Calculated properties

Formula & Space group & Case & Method & Remark & Result \\
\hline
ordered CdSnSb0.5As1.5 & C2, #5 & - & r²SCAN + spin-orbit coupling & The undoped crystal's own electrons and holes change the coefficient by 10 μV/K or more up to 10¹⁹ per cm³ at 300 K, up to 10¹⁹ at 600 K and up to 10²⁰ at 900 K, and the second set's often at heavier doping and lower temperature too. Those values, of which some even have their sign reversed, hang on the gap, and on giving electrons and holes the same relaxation time. r2SCAN usually makes a gap too narrow. HSE06 gives these bands a gap of 0.11 eV & undoped Seebeck coefficient (third, 300 K) -77 μV/K; undoped Seebeck coefficient (third, 600 K) -64 μV/K; undoped Seebeck coefficient (third, 900 K) -61 μV/K \\
AgInTe2 & P-4m2 & - & HSE06 + spin-orbit coupling & - & undoped conductivity over relaxation time (300 K) 0.00011 ×10¹⁸ per Ω m s; undoped conductivity over relaxation time (600 K) 0.027 ×10¹⁸ per Ω m s; undoped conductivity over relaxation time (900 K) 0.22 ×10¹⁸ per Ω m s \\
Ti5PdPt4 & P4/mmm, #123 & - & r2SCAN meta-GGA & metallic, and in good metals electrons carry most of the heat & bulk over shear modulus 2.18; longitudinal sound speed 5.15 km/s; transverse sound speed 2.75 km/s; mean sound speed 3.07 km/s; Debye temperature 368 K; minimum lattice thermal conductivity 0.96 W/(m K) \\
CaSc2TiO6 & R3 & Ca vacancy, in the growth that favours it most & r²SCAN with HSE06 band edges & - & formation energy with Fermi level at valence band top (charge +1) 1.62 eV; formation energy with Fermi level at valence band top (charge -1) 4.20 eV; formation energy with Fermi level at valence band top (charge -2) 5.51 eV \\
ordered MgIn0.5Ga4.5 & P4/mmm, #123 & - & r2SCAN meta-GGA & elastically unstable & elastic constant (C11) 73.1 GPa; elastic constant (C12) 43.8 GPa; elastic constant (C13) 51.2 GPa; elastic constant (C33) 68.1 GPa; elastic constant (C44) -4.2 GPa; elastic constant (C66) 15.2 GPa \\
Ni3AsS & Pmc21, #26 & - & r2SCAN meta-GGA & - & calculated band gap 0.00 eV \\
Sr in contact with InGaP2(110) & - & - & r²SCAN with HSE06 band edges & this method failed a lab check: a barrier's change between two contacts on one III–V crystal; this method failed a lab check: a barrier's change between two nitrides or other such compounds on Si or Ge & electron barrier 0.654 eV; hole barrier 1.08 eV \\
YCoP & I41md, #109 & - & r2SCAN meta-GGA & - & unscreened plasma energy of free electrons 3.16 eV; least unscreened plasma energy over polarisations 3.03 eV; lowest plasmon 17.03 eV; plasmonic quality −ε1/ε2 at 633 nm 0.45; sunlight absorbed by an opaque piece 46 %; daylight through a 10 nm film 39 % \\
orthorhombic CuGeO3 & - & - & r²SCAN+rVV10 & - & bulk over shear modulus 1.89; longitudinal sound speed 4.55 km/s; transverse sound speed 2.54 km/s; mean sound speed 2.82 km/s; Debye temperature 370 K; minimum lattice thermal conductivity 1.0 W/(m K) \\
RbLiB2Br8 & R-3 & - & r²SCAN+rVV10 shifted to the HSE06 gap & - & onset of direct absorption at 1 per μm 6.02 eV; calculated onset above band gap 0.04 eV; onset of direct absorption at 10 per μm 6.38 eV; direct absorption at 589 nm 0.00 per μm; efficiency of an ideal solar cell 0.5 μm thick by direct absorption 0.0 % \\
LiMn3CrO8 & R3m, #160 & - & HSE06 hybrid DFT & - & calculated band gap 2.57 eV \\
TiPdGe & P-62m, #189 & - & optB88-vdW & - & density of states within about 0.2 eV of the Fermi level 0.472 states/eV per atom \\
Pt2Ni2CuRu3 & Fmmm, #69 & -1% biaxial strain in the (001) plane & DFT (PBEsol) & - & lowest optical phonon at the zone centre (negative if imaginary) 54.18 cm⁻¹ \\
Zn3V2O8 & R-3m, #166 & - & SOGGA11 & - & formation energy -1.55 eV per atom \\
BaCu2V2O8 & I-42d, #122 & - & r²SCAN+U & - & mean field temperature 64 K; Curie Weiss temperature -36 K; magnon bandwidth 31 meV \\
La2ScZrPt2 & Ibam, #72 & - & r2SCAN meta-GGA & - & absorption of a small sphere in water (400 to 700 nm) 20 μm²/μm³; absorption of a small sphere in water (700 to 1350 nm) 6.4 μm²/μm³ \\
Ca2(Se2O5)(SeO3) & P-1, #2 & - & r2SCAN meta-GGA & - & static dielectric constant 8.3 \\
Mn5Pd6Al & Immm, #71 & - & r2SCAN meta-GGA & - & formation energy -0.58 eV per atom \\
lime (CaO) & - & N_O, in the growth that favours it most & r²SCAN with HSE06 band edges & - & formation energy with Fermi level in mid gap 0.98 eV \\
Tl2CdGeS4 & I-42m, #121 & (001) face, 6.5 Å film & r2SCAN meta-GGA & - & mean distance to the nearest neighbour 2.496 Å; distance between the film's outermost nuclei 6.420 Å; shortest distance between two atoms 2.154 Å \\
YPt2GaGe & P4/nmm, #129 & - & r2SCAN meta-GGA & - & formation energy -0.97 eV per atom \\
SrLaCuTe2S & Cmcm, #63 & - & r²SCAN and r²SCAN+rVV10 & - & static dielectric constant 16.8 \\
HfAlC2 & P4/mmm, #123 & -1.2% uniaxial strain along [001] & PET-MAD-S 1.6 (machine-learned potential) & - & volume 11.1 Å³ per atom \\
Ti8Fe6IrPt & I4/mmm, #139 & - & PET-MAD-S 1.6 (machine-learned potential) & - & volume 13.3 Å³ per atom \\